Calculated properties

r²SCAN+rVV10 gives GaAg4 [I4/m, #87] a magnetic moment of 0.00 μB/formula unit.
r²SCAN+rVV10 predicts that Gd2BaS4 [Pnma, #62] has a magnetic moment of 0.00 μB/formula unit.
r²SCAN+U gives Ni3Li7O10 [C2/m, #12] (remark: the magnetic order is undecided) a magnetic moment of 1.0 μB/formula unit.
PBEsol gives Cd5TiSc4 [P4/mmm, #123] (remark: another spin order may be lower) a magnetic moment of 0.68 μB/formula unit.
r²SCAN+rVV10 predicts that MoHfN [P4/nmm, #129] has a magnetic moment of 0.00 μB/formula unit.
PBEsol gives Hf4Fe2IrRh [P4/mmm] (remark: another spin order may be lower) a magnetic moment of 1.75 μB/formula unit.
r2SCAN predicts that Zr6HfBa7O21 [R-3, #148] has a magnetic moment of 0.00 μB/formula unit.
r2SCAN predicts that L12-ordered CoNi3 has a magnetic moment of 4.12 μB/formula unit.
r²SCAN+U predicts that Fe6Sr4O13 [Iba2, #45] has a magnetic moment of 0.00 μB/formula unit.
r2SCAN gives InAuY [P-62m, #189] a magnetic moment of 0.00 μB/formula unit.
r2SCAN predicts that VFe [C2/c] (remark: doubtful; another spin order may be lower) has a magnetic moment of 1.12 μB/formula unit.
r²SCAN+rVV10 gives CrAl2Se2S2 [C2/m, #12] a magnetic moment of 0.00 μB/formula unit.
r²SCAN+rVV10 predicts that GaV3O8 [Cm] (remark: the magnetic order is undecided) has a magnetic moment of 2.00 μB/formula unit.
r2SCAN gives RuNiTa2B4 [Cm, #8] a magnetic moment of 0.00 μB/formula unit.
r2SCAN gives Pb2DyNa [P4/mmm, #123] (remark: 4f moments left out; the magnetic order is undecided) a magnetic moment of 0.2 μB/formula unit.
r2SCAN gives NiLa2N [Cmcm, #63] a magnetic moment of 0.00 μB/formula unit.
PBE predicts that calcite-type FeBO3 [R-3c] has a magnetic moment of 0.00 μB/formula unit.
r2SCAN gives BaSi6 [Cmcm, #63] a magnetic moment of 0.00 μB/formula unit.
PBE gives AlFeBi2O6 [R3, #146] (remark: other calculations of this phase find no net moment) a magnetic moment of 5.0 μB/formula unit.
r2SCAN gives EuY2Si3O10 [P-1] a magnetic moment of 7.00 μB/formula unit.
r2SCAN predicts that TaNdO4 [C2/c, #15] (remark: 4f moments left out) has a magnetic moment of 0.00 μB/formula unit.
PBEsol+SOC gives NiCo2SrF8 [P2/m, #10] (remark: not the ground state) a magnetic moment of 7.99 μB/formula unit.
r²SCAN+U gives FeMoF6 [P2/c] a magnetic moment of 2.0 μB/formula unit.
HSE06 gives KLiCuPO4 [C2] a magnetic moment of 0.00 μB/formula unit.
HSE06 predicts that PdZn2O3 [P4_2/mmc, #131] has a magnetic moment of 0.00 μB/formula unit.
r²SCAN+rVV10 gives C4S2F12 [P2_1/c, #14] a magnetic moment of 0.00 μB/formula unit.
PBEsol+SOC predicts that CoMn2Si3 [Cmmm, #65] has a magnetic moment of 0.00 μB/formula unit.
r2SCAN predicts that FeBiLaCaO6 [Pc, #7] has a magnetic moment of 4.07 μB/formula unit.
PBEsol gives NiFe3 [Immm, #71] a magnetic moment of 8.25 μB/formula unit.
r²SCAN+rVV10 gives BaGa2Si2Se8 [P422] a magnetic moment of 0.00 μB/formula unit.
r2SCAN gives NiCo2Fe [P4/mmm, #123] a magnetic moment of 7.1 μB/formula unit.
r2SCAN predicts that NbTiO4 [I-4m2, #119] has a magnetic moment of 0.66 μB/formula unit.